Calculations on orthorhombic TiVSi4 in F222, #22 with PBEsol yield a cell volume of 313.9 Å³ and a number of formula units Z of 4.
With SevenNet-l3i5 (machine-learned potential), we obtain for monoclinic RuNiSi2 in P2_1, #4 a cell volume of 98.84 Å³ and a number of formula units Z of 2.
Calculations on orthorhombic BaMg2SeS2 in Immm, #71 with optB88-vdW yield a cell volume (12 atoms) of 299.2 Å³.
Calculations on orthorhombic Ca2LaIr in Cmcm, #63 with r2SCAN yield a cell volume of 506.6 Å³ and a number of formula units Z of 4.
With r2SCAN+rVV10, we obtain for rock-salt NaF in Fm-3m a cell volume (8 atoms) of 95.52 Å³ and a volume per atom of 11.94 Å³.
With r2SCAN, we obtain for tetragonal NbNiAl in I4mm, #107 a cell volume (6 atoms) of 84.12 Å³.
Calculations on rhombohedral Y2Rh3Zn in R-3m, #166 with PET-MAD-S 1.6 (machine-learned potential) yield a cell volume (hexagonal axes) of 316.8 Å³ and a number of atoms in the cell of 18.
Calculations on monoclinic K3Sm2TbSe6 in C2/m, #12 with r2SCAN+rVV10 yield a cell volume (24 atoms) of 703.4 Å³.